Computed values

Crystal; Symmetry; Method; Result
ScPdGa; P63/mmc; r2SCAN meta-GGA; "electric field gradient (EFG) Vzz at scandium nuclei -0.35 ×10²¹ V/m²; electric field gradient asymmetry η at the scandium nucleus 0.00; magnitude of CQ(Sc) 1.89 MHz; highest ν_NQR(Sc) 0.404 MHz; electric field gradient (EFG) Vzz at palladium nuclei 14.1 ×10²¹ V/m²; electric field gradient asymmetry η at the palladium nucleus 0.00"
Rb2CuScBr6; Fm-3m; r²SCAN+rVV10; "electric field gradient (EFG) Vzz at rubidium nuclei 0.00 ×10²¹ V/m²; electric field gradient (EFG) Vzz at copper nuclei 0.00 ×10²¹ V/m²; electric field gradient (EFG) Vzz at scandium nuclei 0.00 ×10²¹ V/m²; electric field gradient (EFG) Vzz at bromine nuclei 18.2 ×10²¹ V/m²; electric field gradient asymmetry η at the bromine nucleus 0.00; magnitude of CQ(Br) 136 MHz"
orthorhombic Cu2SrY; Amm2; r2SCAN meta-GGA; "electric field gradient (EFG) Vzz at strontium nuclei 4.12 ×10²¹ V/m²; electric field gradient asymmetry η at the strontium nucleus 0.63; magnitude of CQ(Sr) 30.4 MHz; highest ν_NQR(Sr) 4.90 MHz; electric field gradient (EFG) Vzz at yttrium nuclei 4.26 ×10²¹ V/m²; electric field gradient asymmetry η at the yttrium nucleus 0.69"
K3MnU2Se6; C2/m; r²SCAN+rVV10; "electric field gradient (EFG) Vzz at manganese nuclei 0.47 ×10²¹ V/m²; electric field gradient asymmetry η at the manganese nucleus 0.14; magnitude of CQ(Mn) 3.77 MHz; highest ν_NQR(Mn) 1.13 MHz"
hexagonal gallium monotelluride; -; r²SCAN+rVV10; "electric field gradient (EFG) Vzz at gallium nuclei -7.87 ×10²¹ V/m²; electric field gradient asymmetry η at the gallium nucleus 0.00; magnitude of CQ(Ga) 32.6 MHz; highest ν_NQR(Ga) 16.3 MHz; electric field gradient (EFG) Vzz at tellurium nuclei -16.8 ×10²¹ V/m²; electric field gradient asymmetry η at the tellurium nucleus 0.00"
orthorhombic BiGa4; Imma; r2SCAN meta-GGA; "electric field gradient (EFG) Vzz at bismuth nuclei -10.9 ×10²¹ V/m²; electric field gradient asymmetry η at the bismuth nucleus 0.48; magnitude of CQ(Bi) 111 MHz; highest ν_NQR(Bi) 18.2 MHz"
trigonal NbO6SnTi; P-31c; r²SCAN+U; "electric field gradient (EFG) Vzz at niobium nuclei 4.21 ×10²¹ V/m²; electric field gradient asymmetry η at the niobium nucleus 0.00; magnitude of CQ(Nb) 32.6 MHz; highest ν_NQR(Nb) 5.43 MHz; electric field gradient (EFG) Vzz at oxygen nuclei 6.89 ×10²¹ V/m²; electric field gradient asymmetry η at the oxygen nucleus 0.40"
Ce2CdO2Se2; P42/nmc; r2SCAN meta-GGA; "electric field gradient (EFG) Vzz at selenium nuclei -14.2 ×10²¹ V/m²; electric field gradient asymmetry η at the selenium nucleus 0.36"
Pt5Cu2Si; Pbam; r2SCAN meta-GGA; "electric field gradient (EFG) Vzz at copper nuclei 1.44 ×10²¹ V/m²; electric field gradient asymmetry η at the copper nucleus 0.03; magnitude of CQ(Cu) 7.67 MHz; highest ν_NQR(Cu) 3.84 MHz; electric field gradient (EFG) Vzz at silicon nuclei 2.88 ×10²¹ V/m²; electric field gradient asymmetry η at the silicon nucleus 0.48"
orthorhombic CO2Ti3; Fddd; r2SCAN meta-GGA; "electric field gradient (EFG) Vzz at carbon nuclei 0.19 ×10²¹ V/m²; electric field gradient asymmetry η at the carbon nucleus 0.27"
orthorhombic RbScSe3Zn; Cmcm; r²SCAN+rVV10; "electric field gradient (EFG) Vzz at rubidium nuclei 2.56 ×10²¹ V/m²; electric field gradient asymmetry η at the rubidium nucleus 0.29; magnitude of CQ(Rb) 8.25 MHz; highest ν_NQR(Rb) 4.19 MHz; electric field gradient (EFG) Vzz at zinc nuclei -2.84 ×10²¹ V/m²; electric field gradient asymmetry η at the zinc nucleus 0.35"
trigonal As2Cs3O8Sc; P-3m1; r2SCAN meta-GGA; "electric field gradient (EFG) Vzz at scandium nuclei 1.91 ×10²¹ V/m²; electric field gradient asymmetry η at the scandium nucleus 0.00; magnitude of CQ(Sc) 10.2 MHz; highest ν_NQR(Sc) 2.18 MHz; electric field gradient (EFG) Vzz at arsenic nuclei -4.70 ×10²¹ V/m²; electric field gradient asymmetry η at the arsenic nucleus 0.00"